Calculated properties

RuCo2Si6 (P-3m1) / SevenNet-l3i5 (machine-learned potential) / cell volume V: 121.1 Å³ / number of formula units Z: 1
CaCu5-type LaCo5 (P6/mmm) / CHGNet 0.3.0 (machine-learned potential) / unit cell volume (6 atoms): 87.02 Å³